Simulation summary

Y3ScRh (space group C2/m) was studied in DFT-r2SCAN, where its site moments (Sc) equals 0.10 μB.
Within DFT-r2SCAN, rhombohedral BiCd2O6Zr (space group R3, #146) is found to have a site moments (Bi) of 0.10 μB.
Within DFT-r2SCAN, Hf2Mn5AlB2 (space group P4/mbm) is found to have a site moments (Hf) of -0.26 μB, a site moments (Al) of -0.08 μB and a site moments (B) of -0.18 μB.
Within DFT-r2SCAN, FeIr6Ga5 (space group Immm) is found to have a site moments (Fe) of 3.37 μB.